Task: estimate the r2SCAN meta-GGA result for AlHfMg in P3, #143.
Answer: energy of formation -0.28 eV per atom

Task: estimate the r2SCAN+rVV10 result for Mn2Zn6As2Te5 in P42/nmc, #137.
Answer: energy of formation -0.46 eV per atom

Task: estimate the MACE-MPA-0+D3(BJ) (machine-learned potential) result for MgZnSe2 in Cmmm (1 + 1 superlattice).
Answer: energy of formation -0.90 eV per atom

Task: estimate the r2SCAN+rVV10 result for AuRbTe2 in P4/mbm, #127.
Answer: energy of formation -0.60 eV per atom

Q: What does r2SCAN meta-GGA give for Bi2Ba6O11 in P1, #1 (no spin)?
A: The energy of formation is -2.33 eV per atom.

Task: estimate the HSE06 hybrid DFT result for Zn3CoO4 in P3m1.
Answer: energy of formation -1.53 eV per atom

Q: What does r2SCAN+rVV10 give for GaHg3Br in C2, #5?
A: The energy of formation is -0.18 eV per atom.

Q: What does DFT-LDA give for Au2Mn in I4/mmm?
A: The energy of formation is 0.04 eV per atom.

Q: What does optPBE-vdW give for CuRh in I41/amd, #141?
A: The energy of formation is 0.07 eV per atom.

Q: What does r2SCAN meta-GGA give for InEu2SbO7 in Imma, #74?
A: The energy of formation is -2.47 eV per atom.

Task: estimate the HSE06 hybrid DFT result for Mo3V2Ta in Cmmm, #65 (remark: doubtful: it includes the strain energy of another functional's geometry).
Answer: energy of formation -0.13 eV per atom

Q: What does r2SCAN meta-GGA give for Mo4Nb5Ta2 in C2/m, #12?
A: The energy of formation is -0.13 eV per atom.